Simulation summary

When a (10-10) slab of WRu5 (about 8 Å thick ({11-20} on the underlying hexagonal axes), with Co for the outermost Ru) is calculated with PBEsol+DMFT, the γ_el is 71.94 mJ/(mol K²).

When NbTiS4 (P-1) is calculated with PBEsol+DMFT, the γ_el is 6.582 mJ/(mol K²).